| formula | experiment | method | remark | result |
|---|---|---|---|---|
| Zn₀.₃₇₅Cd₀.₃₁₂₅Mg₀.₃₁₂₅Se–Zn₀.₀₆₂₅Cd₀.₃₁₂₅Mg₀.₆₂₅Se heterointerface, strained to InP (001) | - | HSE06 + spin-orbit coupling | - | electron barrier from the first layer into the second 0.153 eV; hole barrier from the first layer into the second 0.201 eV; theoretical first layer's gap 2.276 eV; theoretical second layer's gap 2.630 eV |
| KNbₓSb₁₋ₓO₃ (x = 0.25)–YₓBi₁₋ₓScO₃ (x = 0.5) heterointerface, strained to KNb₀.₂₅Sb₀.₇₅O₃ (001) | - | a dielectric-dependent hybrid + spin-orbit coupling | this method failed a lab check: barrier for electrons | electron barrier from the first layer into the second 2.467 eV |
| NaₓAg₁₋ₓNbO₃ (x = 0.5)–CaSnₓTi₁₋ₓO₃ (x = 0.5) heterointerface, strained to SrTiO₃ (001) | - | a dielectric-dependent hybrid + spin-orbit coupling | this method failed a lab check: barrier for electrons | electron barrier from the first layer into the second 1.647 eV |
| AlAs₁₋ₓPₓ (x = 0.0625)–InₓAl₁₋ₓAs (x = 0.0625) heterointerface, strained to AlAs₀.₈₁₂₅P₀.₁₈₇₅ (001) | - | HSE06 + spin-orbit coupling | - | electron barrier from the first layer into the second 0.0413 eV; hole barrier from the first layer into the second -0.103 eV; theoretical first layer's gap 1.95 eV; theoretical second layer's gap 1.89 eV |
| AlₓGa₁₋ₓP (x = 0.6875)–GaAs heterointerface, strained to AlAs₀.₄₃₇₅P₀.₅₆₂₅ (001) | - | HSE06 + spin-orbit coupling | - | electron barrier from the first layer into the second 0.288 eV; hole barrier from the first layer into the second -0.929 eV; theoretical first layer's gap 2.041 eV; theoretical second layer's gap 1.400 eV |
| Si–Ge heterointerface, strained to Si₀.₅₃₁₂₅Ge₀.₄₆₈₇₅ (001) | the interface of Si with Ge: conduction band offset 0.24 eV (in size, 298 K, n-Ge on p-Si heterojunction, capacitance-voltage), valence band offset 0.4 eV (Ge's edge is the higher, (111) face, approximate, Ge deposited on Si(111) 7x7, photoemission) | HSE06 + spin-orbit coupling | - | electron barrier from the first layer into the second 0.665 eV; hole barrier from the first layer into the second -0.803 eV; theoretical first layer's gap 0.814 eV; theoretical second layer's gap 0.676 eV |
| AlAs0.625Sb0.375/In0.625Ga0.375As on InP(001) | - | HSE06 + spin-orbit coupling | - | electron barrier from the first layer into the second -0.887 eV; hole barrier from the first layer into the second -0.099 eV; theoretical first layer's gap 1.523 eV; theoretical second layer's gap 0.536 eV |
| ZnₓCd₁₋ₓTe (x = 0.125)–Cd₀.₃₇₅Mg₀.₆₂₅Se₀.₁₂₅Te₀.₈₇₅ heterointerface, strained to Zn₀.₂₅Cd₀.₇₅Te (001) | - | HSE06 + spin-orbit coupling | - | electron barrier from the first layer into the second 0.358 eV; hole barrier from the first layer into the second 0.499 eV; theoretical first layer's gap 1.30 eV; theoretical second layer's gap 2.16 eV |
| GaAs₁₋ₓPₓ (x = 0.4375)–Al₀.₃₇₅Ga₀.₆₂₅As₀.₆₈₇₅P₀.₃₁₂₅ heterointerface, strained to GaAs₀.₄₃₇₅P₀.₅₆₂₅ (110) | - | HSE06 + spin-orbit coupling | - | electron barrier from the first layer into the second -0.210 eV; hole barrier from the first layer into the second 0.113 eV; theoretical first layer's gap 1.94 eV; theoretical second layer's gap 1.84 eV |
| Hg₀.₆₂₅Zn₀.₀₆₂₅Cd₀.₃₁₂₅S–ZnSe₁₋ₓTeₓ (x = 0.0625) heterointerface, strained to InP (001) | - | HSE06 + spin-orbit coupling | - | electron barrier from the first layer into the second 1.273 eV; hole barrier from the first layer into the second -0.295 eV; theoretical first layer's gap 0.953 eV; theoretical second layer's gap 1.931 eV |
| AlₓGa₁₋ₓAs (x = 0.125)–AlAs₁₋ₓPₓ (x = 0.4375) heterointerface, strained to GaAs (001) | - | HSE06 + spin-orbit coupling | - | electron barrier from the first layer into the second -0.181 eV; hole barrier from the first layer into the second 0.655 eV; theoretical first layer's gap 1.439 eV; theoretical second layer's gap 1.914 eV |
| La0.5Bi0.5LuO3/PbHfO3 on PbHfO3(001) | - | a dielectric-dependent hybrid + spin-orbit coupling | this method failed a lab check: barrier for electrons | electron barrier from the first layer into the second -0.590 eV |